Task: estimate the r²SCAN+rVV10 result for P4$_2$/mnm RuO$_2$ (110) on an I4/mcm CuAl$_2$ (101) substrate, coincidence cell 2.
Answer: interfacial work of separation 3.09 J/m², shortest distance across the interface 1.76 Å and work function difference (RuO$_2$ minus CuAl$_2$) 1.05 eV

Q: What does r²SCAN+rVV10 give for Pm$\bar{3}$m ZrIr$_3$ (100) on a P6$_3$/mmc Ti (10$\bar{1}$0) substrate, coincidence cell 3?
A: The interfacial work of separation is 6.44 J/m², the shortest distance across the interface is 2.35 Å and the work function difference (ZrIr$_3$ minus Ti) is 1.09 eV.

Q: What does r²SCAN+rVV10 give for P$\bar{3}$m1 ZrS$_2$ (0001) on a P$\bar{3}$m1 ThCu$_2$P$_2$ (0001) substrate?
A: The interfacial work of separation is 0.57 J/m², the shortest distance across the interface is 2.42 Å and the interfacial dipole shift is 0.99 eV.

Q: What does r²SCAN+rVV10 give for Cmcm ZrSi$_2$ (021) on a P6$_3$/mmc Li$_3$P (0001) substrate (remark: this method failed a lab check: work of separation)?
A: The interfacial work of separation is 0.925 J/m².

Task: estimate the r²SCAN+rVV10 result for an Ag (111)/Ti-ended 312 MAX-structured Ti$_3$SiC$_2$ (0001) stack.
Answer: interfacial work of separation 3.22 J/m², W$_{adh}$ (upper limit 2 × metal surface energy) 2.48 J/m², Young–Dupré contact angle 0 deg and interlayer distance at the interface 2.43 Å

Q: What does r²SCAN+rVV10 give for a Re (0001)/TaN-ended ε-Fe2N-structured Ta$_2$N (11$\bar{2}$1) stack?
A: The interfacial work of separation is 4.71 J/m², the W$_{adh}$ (upper limit 2 × metal surface energy) is 4.71 J/m², the Young–Dupré contact angle is 62 deg and the interlayer distance at the interface is 2.22 Å.

Task: estimate the r²SCAN+rVV10 result for R$\bar{3}$m KYS$_2$ (0001) on an I4$_1$/amd YVO$_4$ (100) substrate.
Answer: interfacial work of separation 0.27 J/m², shortest distance across the interface 2.76 Å and interfacial dipole shift -2.18 eV

Q: What does r²SCAN+rVV10 give for Fm$\bar{3}$m PrN (100) on a P$\bar{3}$m1 HfS$_2$ (0001) substrate?
A: The interfacial work of separation is 0.65 J/m², the shortest distance across the interface is 3.06 Å and the interfacial dipole shift is -1.83 eV.

Task: estimate the r²SCAN+rVV10 result for a Re (0001)/fluorite-structured SrF$_2$ (111) stack (remark: this method failed a lab check: a work of adhesion's change between two substrates).
Answer: interfacial work of separation 0.560 J/m², W$_{adh}$ (upper limit 2 × metal surface energy) 0.556 J/m² and Young–Dupré contact angle 146 deg

Q: What does r²SCAN+rVV10 give for Pm$\bar{3}$m KMgH$_3$ (110) on a F$\bar{4}$3m TbNiSb (110) substrate?
A: The interfacial work of separation is 1.48 J/m², the shortest distance across the interface is 1.55 Å and the interfacial dipole shift is -0.543 eV.

Q: What does r²SCAN+rVV10 give for I-42d ZnSnAs2(100) on P21/c TlAsS2(001)?
A: The interfacial work of separation is 0.40 J/m², the shortest distance across the interface is 2.55 Å and the interfacial dipole shift is 0.59 eV.

Q: What does r²SCAN+rVV10 give for P6$_3$/mmc Hf$_3$Al$_3$C$_5$ (0001) on a P2$_1$3 CoSi (100) substrate?
A: The interfacial work of separation is 2.97 J/m², the shortest distance across the interface is 2.28 Å and the work function difference (Hf$_3$Al$_3$C$_5$ minus CoSi) is -1.56 eV.

Q: What does r²SCAN+rVV10 give for Fm$\bar{3}$m Na$_2$S (111) on a P4$_2$/mnm MgF$_2$ (100) substrate, coincidence cell 2?
A: The interfacial work of separation is 0.238 J/m², the shortest distance across the interface is 2.29 Å and the interfacial dipole shift is -0.435 eV.

Task: estimate the r²SCAN+rVV10 result for P-3m1 Ag2F(10-10) on P63mc InN(10-10), fit 2 (remark: this method failed a lab check: work of separation).
Answer: interfacial work of separation 2.07 J/m²

Q: What does r²SCAN+rVV10 give for P-31m Ta2N(10-10) on Fm-3m Ni(110)?
A: The interfacial work of separation is 4.29 J/m², the shortest distance across the interface is 1.90 Å and the work function difference (Ta$_2$N minus Ni) is -0.0619 eV.

Task: estimate the r²SCAN+rVV10 result for Fm$\bar{3}$m PbSe (110) on a P2$_1$/m TiS$_3$ (001) substrate.
Answer: interfacial work of separation 0.351 J/m², shortest distance across the interface 3.36 Å and interfacial dipole shift -0.426 eV